Computed values

Fe6PtPd (space group Fm-3m) by DFT (r2SCAN) → volume of the conventional unit cell (Z = 4) 421.8 Å³, volume per atom 13.18 Å³
NbV$_3$Pd$_8$ (space group C2/m) by PET-MAD-S 1.6 (machine-learned potential) → conventional cell volume 348.3 Å³, number of formula units Z 2, volume per atom 14.51 Å³
IrPt$_2$B$_2$ (space group C2/m) by PET-OMat-S (machine-learned potential) → unit-cell volume (Z = 4) 247.4 Å³, volume per atom 12.37 Å³
HfGeSi2O8 (space group Immm) by DFT (PBEsol) → unit cell volume 226.4 Å³, number of atoms in the cell 24, volume per atom 9.435 Å³
Ti2NbVSi4 (space group Pmmm) by PET-OMat-S (machine-learned potential) → unit cell volume 116.9 Å³, number of formula units Z 1
Li$_2$TaN$_2$F (space group Pmmn) by optB86b-vdW → conventional cell volume 117.5 Å³, number of formula units Z 2, volume per atom 9.790 Å³
PrRhGe (space group Pnma) by DFT (r2SCAN) → cell volume (12 atoms) 244.0 Å³
LaAuSb (space group P6$_3$mc) by DFT (r2SCAN) → cell volume 164.1 Å³, number of atoms in the cell 6
HfNb$_3$ (space group P4/mmm) by DFT (r2SCAN) → volume of the unit cell 75.61 Å³, number of atoms in the cell 4
Rb2TiO3 (space group Cmce) by DFT (r2SCAN) → cell volume 956.2 Å³, number of formula units Z 8
spherocobaltite (CoCO$_3$) by SevenNet-l3i5 (machine-learned potential) → unit cell volume (hexagonal axes, Z = 6) 290.7 Å³
SnO$_2$ (space group Pnma) by DFT (r2SCAN) → cell volume V (Z = 8) 327.6 Å³
CsRbK$_2$Pt$_2$Te$_4$ (space group C2) by PET-OMat-S (machine-learned potential) → unit cell volume (20 atoms) 722.2 Å³
Ni3Ga2Sn2 (space group Cm) by MACE-MPA-0 (machine-learned potential) → cell volume V (Z = 2) 230.6 Å³
CsK$_3$Cl$_2$I$_2$ (space group I4/mmm) by DFT (PBEsol) → volume of the unit cell 648.4 Å³, number of atoms in the cell 16
Na$_2$WSe$_4$ (space group P$\bar{6}$2m) by DFT (PBE) → volume of the unit cell (21 atoms) 502.3 Å³